Simulation summary

γ-nickel orthosilicate
functional: revPBE+D3
remark: D3 may have made this false
unit cell volume (Z = 8): 529.2 Å³
volume per atom: 9.450 Å³

Sc3Mg3In2 [P4/mmm]
functional: r²SCAN
unit cell volume: 358.2 Å³
number of atoms in the cell: 16
volume per atom: 22.39 Å³

ottemannite tin sesquisulfide
functional: r²SCAN+D3
unit cell volume (Z = 4): 475.0 Å³
volume per atom: 23.75 Å³

Co2PtNiAl4 [Amm2, orthorhombic]
functional: PBE
unit cell volume: 202.4 Å³
number of atoms in the cell: 16

Au2TeS3 [Cc, monoclinic]
functional: PET-OMAD-S (machine-learned potential)
unit cell volume: 543.4 Å³
number of formula units Z: 4

SrYAuSe2S [Pm, monoclinic]
functional: r²SCAN
unit cell volume (12 atoms): 305.6 Å³

HgSnBi2 [R-3m, rhombohedral]
functional: r²SCAN+rVV10
unit cell volume (hexagonal axes, Z = 3): 356.3 Å³

ZnHfN2 [P3m1]
functional: PBEsol
unit cell volume (Z = 1): 47.37 Å³